Simulation summary

ZrTiNiSi3 [Amm2, No. 38]; GGA-PBEsol; softest optical mode frequency at q = 0 (negative if unstable): 104.6 cm⁻¹